DFT results

FrPaS3 in Pm-3m, cubic
functional: r2SCAN+rVV10
distance to the convex hull: 0.0 meV/atom
ρ$_{calc}$: 6.19 g/cm^3
formation energy per atom including spin-orbit coupling: -1.822 eV atom⁻¹

β-germanium diselenide in P2$_{1}$/c, Sb at the Ge position, Wyck. 4e, frac. coords [0.16, 0.5, 0.3]
functional: r2SCAN+rVV10 with HSE06 band edges
photoluminescence linewidth at 300 K for recombination of a conduction-band electron with the defect in charge state +1: 0.38 eV

rhombohedral Mg$_{2}$Ga$_{2}$O$_{5}$ in R3m
functional: vdW-DF-cx
remark: doubtful
hole effective mass (harmonic mean over directions): 1.600 m_e

rhombohedral La$_{2}$MgMnO$_{6}$ in R-3, neutral La monovacancy, La-rich conditions
functional: r2SCAN+U
change in net magnetic moment: 1 Bohr magnetons

CaCuAu3 in I4mm
functional: r²SCAN
bare Drude plasma energy: 4.84 eV
minimum principal-axis bare plasma energy ħω_p,min: 4.40 eV
LSPR quality factor −ε′/ε″ (λ = 633 nm): 0.52
total solar absorptance of an opaque surface: 35 %
visible light transmittance of a 10 nm film: 38 %
width of the hyperbolic frequency range: 0.00 eV

GeSi7C2 in Imm2, +0.75% shear strain between [010] and [001]
functional: HSE
near-Fermi-level density of states (DOS, window half-width ≈ 0.2 eV): 0.043 states/eV per atom
E(ε) − E(0): 0.307 meV/atom
tangential stress: 0.836 GPa

orthorhombic Ca$_{2}$SnS$_{4}$ in Cmmm, evaluated at temperature T = 600 K
functional: r2SCAN+rVV10
phononic part of the thermal conductivity: 3.1 W/m·K
κ$_{L}$ (isotopically pure): 3.1 W/m·K
lattice thermal conductivity at a grain size of 100 nm: 2.4 W/m·K
phononic thermal diffusivity: 1.9 mm²/s
isochoric heat capacity Cv: 1.63 MJ/(m³ K)
anharmonic phonon linewidth as a percentage of phonon frequency (weighted by heat capacity): 3.5

AgGa5Se4S4 in P-42m, electrons
functional: HSE06+SOC
maximum power factor divided by relaxation time at 300 K with a Seebeck coefficient magnitude of at least 100 μV/K: 1.8 ×10¹⁰ W/(m K² s)
maximum power factor divided by relaxation time at 600 K with a Seebeck coefficient magnitude of at least 100 μV/K: 7.4 ×10¹⁰ W/(m K² s)
maximum power factor divided by relaxation time at 900 K with a Seebeck coefficient magnitude of at least 100 μV/K: 28 ×10¹⁰ W/(m K² s)

orthorhombic Ca$_{2}$MgS$_{3}$ in Immm
functional: GGA-PBEsol
hole effective mass (harmonic mean over directions): 0.491 m_e
modulus of rigidity (Hill average): 42.79 GPa
Hill-averaged Young's modulus: 105.4 GPa
ν$_{VRH}$: 0.232
longitudinal sound speed in the polycrystalline material: 6.768 km/s

CaY2S4 in Fd-3m, at 300 K
functional: r2SCAN+rVV10
50% thermal conductivity accumulation frequency at 100 nm grain size: 58 cm^-1
90% thermal conductivity accumulation frequency at 100 nm grain size: 170 cm^-1

trigonal KNaNpCl$_{6}$ in P-31c
functional: r2SCAN+U
net magnetic moment μ: 0.33 μB per atom

tetragonal TaIr$_{3}$Al$_{2}$ in P4/mmm
functional: GGA-PBEsol
near-Fermi-level density of states (DOS, window half-width ≈ 0.2 eV): 0.265 states/eV per atom
modulus of rigidity (Hill average): 144.5 GPa
Hill-averaged Young's modulus: 367.2 GPa
elastic stiffness constant C$_{11}$: 476.6 GPa
elastic stiffness constant C$_{12}$: 144.6 GPa
elastic stiffness constant C$_{13}$: 185.2 GPa